Calculated properties

CaTiPb2O6 (No. 99) | PBEsol | formation energy per atom: -2.07 eV per atom